DFT results

Formula, Space group, System, Functional, Remark, Result, experiment
SrZnTeO5, C2/c, -, r2SCAN meta-GGA, -, static k value 12, -
Bi2O2S, P-3m1, -, r2SCAN meta-GGA, without LO-TO splitting, ω_max(Γ) 389 1/cm, -
KMoP2O7, P21/c, -, r2SCAN+U, -, largest on-site spin moment (sphere-integrated) 1.74 Bohr magnetons; stabilization energy of the best altermagnetic state over the best competing magnetic state -0.7 meV per magnetic atom, -
Gd2Mo3O12, Pba2, -, r2SCAN meta-GGA, -, ratio of bulk to shear moduli (K/G) 1.49; compressional wave velocity 4.25 km/s; speed of sound (transverse waves) 2.53 km/s; Debye-averaged speed of sound 2.80 km/s; Debye temperature 323 K; amorphous limit of the lattice thermal conductivity 0.78 W m-1 K-1, -
amorphous SiCaOx (Si:Ca = 58:42), -, -, r2SCAN+rVV10, a learned potential made the glass, electronic contribution to the dielectric constant 2.61; static dielectric constant ε0 8.17, -
ZrBeSi, P63/mmc, -, r2SCAN + SOC, "The undoped crystal's own electrons and holes change the coefficient by 10 μV/K or more up to 10²¹ per cm³ at 300 K, up to 10²¹ at 600 K and up to 10²¹ at 900 K, and the second set's often at heavier doping and lower temperature too. Those values, of which some even have their sign reversed, hang on the overlap, and on giving electrons and holes the same relaxation time. HSE06 gives these bands no gap", intrinsic thermopower at 300 K with a scattering rate proportional to the density of states -17 μV/K; intrinsic thermopower at 600 K with a scattering rate proportional to the density of states -28 μV/K; intrinsic thermopower at 900 K with a scattering rate proportional to the density of states -29 μV/K, -
K3SmGa3B12S12I, P6322, -, r2SCAN meta-GGA, -, effective mass of electrons 1.00 m_0, -
Tl4PbSe3, P4/ncc, -, r2SCAN+rVV10, -, Vzz(Tl) -11.7 ×10²¹ V/m²; EFG asymmetry (Tl) 0.33; Vzz(Pb) -20.3 ×10²¹ V/m²; EFG asymmetry (Pb) 0.00, -
chalcopyrite AgInSe2, I-42d, "Mo substituting for In, 1 in 8", r2SCAN meta-GGA, -, lattice parameter a 6.122 angstrom; unit cell dimension c 11.87 angstrom; average bond length at the dopant site (4 nearest neighbors) 2.441 angstrom; volumetric strain based on volume per atom -0.936 %, -
Ce2O2Se, P-3m1, -, r2SCAN meta-GGA, -, effective mass of electrons 5.40 m_0, -
FeRh(110)/MgF2(110) stack, -, -, r2SCAN+rVV10, this method failed a lab check: work of separation, work of interfacial separation 0.67 J/m2, -
ErAs, Fm-3m, -, r2SCAN meta-GGA, -, enthalpy of formation -1.8 eV/atom, formation enthalpy = -1.64 eV/atom (NaCl structure)
GaSF, R3m, -, BLYP+D3(BJ), -, lowest optical phonon frequency at Γ (imaginary shown as negative) 105.8 1/cm, -
Ba2Cr5S10, P-1, -, r2SCAN meta-GGA, -, magnetization M 0.0 μB/atom, -
Ca7Pd2Au2, Imm2, -, r2SCAN with the coupling to phonons, -, electronic heat capacity coefficient γel (r2SCAN functional) 13.42 mJ/(mol K²), -
Rb2In2As2O, C2/m, at 300 K, r2SCAN+rVV10, -, "median velocity of phonons carrying heat along the worst-conducting direction 1.1 km/s; median phonon lifetime (heat-carrying modes, minimum-κ direction) 15 ps", -
Ba2MoO5, P1, -, r2SCAN meta-GGA, signs depend on the cell's orientation, 22 component of the linear electro-optic tensor r -0.06 pm/V; 51 component of the linear electro-optic tensor r -0.03 pm/V; 43 component of the linear electro-optic tensor r -0.03 pm/V; 31 component of the linear electro-optic tensor r -0.02 pm/V; 63 component of the linear electro-optic tensor r 0.02 pm/V; 33 component of the linear electro-optic tensor r -0.02 pm/V, -
C4H9N7, P21/m, -, r2SCAN+rVV10, -, electron effective mass at 2° from the a axis 1.3 m_0; me* at 2° from the ab-plane normal 6.6 m_0; effective mass of electrons along the crystallographic b axis 7.2 m_0, -
Ti2Pt2GeSn, R3m, -, HSE06 hybrid DFT, -, computed band-gap energy 1.4 eV, -
La2FeRuGe2, P-4m2, 1/1 superlattice, DFT (PBEsol), -, bulk modulus B 77 GPa, -
C9H11CdClN6O, P-1, -, r2SCAN+rVV10, -, nearest-neighbour bond length d(C–H) 1.08 angstrom; nearest-neighbour bond length d(C–O) 1.24 angstrom; nearest-neighbour N–N distance 1.32 angstrom; nearest-neighbour bond length d(C–N) 1.33 angstrom; nearest-neighbour bond length d(Cd–O) 2.31 angstrom; nearest-neighbour bond length d(Cd–Cl) 2.50 angstrom, -
Ga2AlB3N2Sb4, Cm, keeping the Ga2AlB3N2As4 lattice, DFT (PBEsol), without LO-TO splitting, ω_max(Γ) 1102 1/cm, -
chalcopyrite MgSiP2, I-42d, "Re_Si, 1 of 8 replaced", DFT (PBEsol), -, net spin magnetisation per cell 0.920 Bohr magnetons; max. atomic spin moment ms 0.471 Bohr magnetons, -
CaIn2P2, P63/mmc, -, r2SCAN meta-GGA, -, convex hull distance ΔE_hull 0.0 meV/atom; atomisation energy per atom 3.51 eV/atom; D_calc 4.44 g/cc, -
LaNi2Si2, I4/mmm, -, r2SCAN meta-GGA, -, wavelength of the dip in R(λ) 670 nm; reflectance at the local minimum of the reflection spectrum 38 %, -
"YAlO3(110)/Ti(0001) stack, which rearranged", -, -, r2SCAN+rVV10, this method missed its lab check, out-of-plane static εr of the film 16.1, -
Y6Se3S2, R-3m, -, r2SCAN+rVV10, -, N(EF) 0.45 per eV per atom, -
AuAsO2, C2, -, r2SCAN+rVV10, -, C46 2.6 GPa, -
SrCaPd2O6, Amm2, -, PBEsol+DMFT, -, highest long-lived on-site d-electron moment in the paramagnetic (PM) phase 0.036 Bohr magnetons; maximum short-time (τ = 0) d-shell moment 1.112 Bohr magnetons, -
CsGaTe2, I4/mcm, -, r2SCAN meta-GGA, -, magnetization M 0.0 μB/atom, -
NiAl2Br8, C2/c, -, r2SCAN+U+rVV10, -, Curie-Weiss temperature θCW -1.3 K, -
MgZn2BeO4, I-42m, -, r2SCAN meta-GGA, signs depend on the cell's orientation, electronic contribution to the Pockels coefficient r63 -0.71 pm/V; electronic contribution to the Pockels coefficient r41 -0.70 pm/V, -